Within Boltzmann equation in PET-OMAD, on a structure that the potential relaxed and DFT didn't, orthorhombic Cs2AgVTe4 (Fddd) (temperature: 300) is found to have a mean lattice thermal conductivity at 300 K by the Boltzmann equation in a learned potential of 0.24 W/(m K), a lattice thermal conductivity in its best direction at 300 K by the Boltzmann equation in a learned potential of 0.36 W/(m K), a lattice thermal conductivity in its worst direction at 300 K by the Boltzmann equation in a learned potential of 0.17 W/(m K), a ratio of the best direction's lattice thermal conductivity to the worst's at 300 K by the Boltzmann equation in a learned potential of 2.20, a mean lattice thermal conductivity with one isotope of each element at 300 K by the Boltzmann equation in a learned potential of 0.25 W/(m K) and a mean width of the phonons, as a share of their frequency, at 300 K by the Boltzmann equation in a learned potential of 7.60 %. Within DFT (r2SCAN), monoclinic Li5Mg2Ag5 (C2/m) is found to have a width of hyperbolic range of 0.00 eV and a mean interband ε2 from 800 to 2500 nm of 37. tetragonal Pd2Ge (I4/mmm) was studied in DFT (r2SCAN), where its nearest neighbours (Pd–Ge) equals 2.53 Å. Within DFT (r2SCAN), rhombohedral NaV3O6(SO4)2 (R32) is found to have a mean electron effective mass of 6.90 electron masses. monoclinic MoO2(010) deposited on TiSi2(010) [Fddd] was studied in r²SCAN+rVV10, where its work of separation equals 2.24 J/m², its shortest distance across equals 1.73 Å and its contact potential equals 1.77 eV. Within r²SCAN+rVV10 with HSE06 band edges, a S monovacancy (V_S) in monoclinic Cs3Tb2DyS6 (C2/m) (atomic position 4i: 0.23, 0, 0.68) (remark: further charges may be stable) is found to have a unpaired electrons (charge +2) of 0.00, a unpaired electrons (charge +1) of 1 and a unpaired electrons (charge 0) of 0.00. orthorhombic MgAl2S4 (Pnma) was studied in DFT (r2SCAN), where its rms displacement along one axis at 0 K (Mg) equals 0.060 Å, its rms displacement along one axis at 0 K (Al) equals 0.052 Å and its rms displacement along one axis at 0 K (S) equals 0.050 Å. orthorhombic Li2VTeO6 (Pnn2) was studied in hybrid DFT (HSE06), where its sizes of the largest moments within atomic spheres (V) equals 0.79 μB. ZrTe3(001) deposited on monoclinic HfO2(111) was studied in r²SCAN+rVV10, where its shortest distance across equals 3.19 Å and its interface dipole equals -0.870 eV. Within DFT (r2SCAN), La2Au6Sn (P-3m1) is found to have an electrons per atom (filled shells, Sn 5s) of 1.5, a band centre from the Fermi level (filled shells, Sn 5s) of -7.73 eV, an electrons per atom (filled shells, Sn 5p) of 3.0 and a band centre from the Fermi level (filled shells, Sn 5p) of -3.37 eV. Within DFT (PBEsol), Ti5Si (Cmmm) (at 5 GPa) (remark: doubtful: it relaxed to a cell whose proportions differ from the given one's by over 8%) is found to have a density of states within about 0.2 eV of the Fermi level of 1.285 states/eV per atom. Tl2Ni3PdSe6 (P-3m1) was studied in DFT (r2SCAN), where its nearest neighbours (Ni–Se) equals 2.34 Å, its nearest neighbours (Pd–Se) equals 2.51 Å and its nearest neighbours (Tl–Ni) equals 2.90 Å. Within DFT (PBEsol), BaCuGe (P63/mmc) is found to have a net magnetic moment of 0.00 μB per atom. tetragonal CaYAu2 (P4/mmm) was studied in DFT (r2SCAN), where its permittivity at 633 nm (ε1) equals -6.1 and its permittivity at 633 nm (ε2) equals 5.0. monoclinic MgTaF6 (C2/m) was studied in DFT (r2SCAN), where its Curie Weiss temperature equals -1.6 K. Within DFT (r2SCAN), orthorhombic Sr3Ag8In3 (Immm) is found to have a nearest neighbours (Ag–Ag) of 2.79 Å, a nearest neighbours (Ag–In) of 2.81 Å and a nearest neighbours (Sr–Ag) of 3.31 Å. La4Al2O (I4/mmm) was studied in hybrid DFT (HSE06), where its elastic constant C33 equals 72.43 GPa, its elastic constant C44 equals 16.88 GPa, its Poisson's ratio (Hill average) equals 0.296, its longitudinal speed of sound in a polycrystal equals 4.199 km/s, its transverse speed of sound in a polycrystal equals 2.260 km/s and its elastic Debye temperature equals 244.9 K. Within DFT (r2SCAN), hexagonal FrHg3F9 (P6/mmm) is found to have a plasma frequency of 2.82 eV, a rms Fermi velocity of 4.41 ×10⁵ m/s, a resistivity times mean free path of 27.8 ×10⁻¹⁶ Ω m², a lowest plasma frequency of 2.46 eV, a highest plasma frequency of 3.44 eV and a resistivity times mean free path along best axis of 20.1 ×10⁻¹⁶ Ω m². monoclinic CaMoF5 (P21/c) was studied in r²SCAN+U, where its net magnetic moment equals 0.43 μB per atom. Within DFT (PBEsol), Hf-site Bi (Bi_Hf) (site 2 of 3) in monoclinic ordered Hf0.75Ti0.25S2 (P2) (1 out of 6) is found to have a substitution energy of 4.48 eV. Within r²SCAN+rVV10 with HSE06 band edges, monolayer WSeS stacked on monolayer Sb2Te3 (remark: this method failed a lab check: barrier for holes) is found to have a hole barrier from the lower sheet into the upper of 0.701 eV. hexagonal Sc3RhIr2Sn3 (P-62m) was studied in DFT (r2SCAN), where its mean Bader charge (Sc) equals 1.61 e, its mean Bader charge (Rh) equals -1.22 e, its mean Bader charge (Ir) equals -1.83 e and its mean Bader charge (Sn) equals 0.02 e. The (110) surface of TiFeCoAl (F-43m) was studied in r²SCAN+rVV10, where its surface semilocal electron affinity equals 4.24 eV and its surface semilocal ionisation energy equals 4.68 eV. tetragonal ordered Ta0.8Nb0.2Ru (P4/mmm) was studied in DFT (r2SCAN), where its cohesive energy with spin-orbit coupling equals 7.05 eV/atom.